{"compound": "Rb4BrClF2", "space_group": "#74", "method": "r2SCAN+rVV10 shifted to the HSE06 gap", "long-wavelength limit of the optical refractive index n_∞": 1.55, "ε_∞": 2.39, "n at 589 nm": 1.56, "double refraction at long wavelengths": 0.004, "optical birefringence at 589 nm": 0.004, "V_d": 52}
{"compound": "Sr2Bi4Sb", "space_group": "#69", "method": "r2SCAN+rVV10", "colour parameter L*": 90, "CIELAB a*": 1, "CIELAB b* (+ yellow, − blue)": 13, "colour coordinate C* (CIELAB)": 13}
{"compound": "TaWMn4", "space_group": "#216", "method": "DFT (r2SCAN)", "colour parameter L*": 82, "CIELAB a*": -1, "CIELAB b* (+ yellow, − blue)": 3, "colour coordinate C* (CIELAB)": 3}
{"compound": "Y3ZnC3", "space_group": "#51", "method": "r2SCAN+rVV10", "Drude plasma frequency [eV]": 2.65, "root-mean-square Fermi velocity [×10⁵ m/s]": 4.22, "resistivity–mean free path product (ρλ) [×10⁻¹⁶ Ω m²]": 31.3, "ħω_p,min [eV]": 1.61, "largest principal value of ω_p [eV]": 3.50, "ρλ product along the best axis [×10⁻¹⁶ Ω m²]": 18.6}
{"compound": "Ti2VO6", "space_group": "#58", "method": "r2SCAN+U", "V_zz at the Ti nucleus [×10²¹ V/m²]": -2.52, "EFG asymmetry parameter η at the Ti site": 0.05, "absolute value of the nuclear quadrupole coupling constant of titanium [MHz]": 15.1, "highest zero-field quadrupole resonance frequency of the Ti nuclei [MHz]": 3.23, "V_zz at the V nucleus [×10²¹ V/m²]": -1.60, "EFG asymmetry parameter η at the V site": 0.22}
{"compound": "Li3Ga2", "space_group": "R-3m", "system": "(01-12) surface, ending in Li over Li and Ga", "method": "DFT (r2SCAN)", "workfunction [eV]": 2.9}
{"compound": "Ca6Ag5Sb", "space_group": "Immm", "method": "DFT (r2SCAN)", "interband contribution to ε_2 at 3 eV": 5.6, "interband contribution to ε_2 at 5 eV": 3.9}
{"compound": "Ti3B3N", "space_group": "#63", "method": "DFT (r2SCAN)", "real part of the relative permittivity at 633 nm": 2.2, "optical dielectric constant (imaginary part, 633 nm)": 22}